{"formula": "LiCsAs2O6", "sg": "P1", "xc": "r2SCAN", "unit cell volume [Å³]": 353.0, "number of formula units Z": 2, "volume per atom [Å³]": 17.65}
{"formula": "SrTe3", "sg": "Cmcm", "xc": "r2SCAN+rVV10", "unit cell volume [Å³]": 532.2, "number of atoms in the cell": 16}
{"formula": "CdZnGeSe4", "sg": "I-4", "xc": "r2SCAN", "unit cell volume (Z = 2) [Å³]": 371.9, "volume per atom [Å³]": 26.57}
{"formula": "Al2GaN3", "sg": "Cm", "xc": "PBE", "unit cell volume [Å³]": 264.2, "number of atoms in the cell": 24}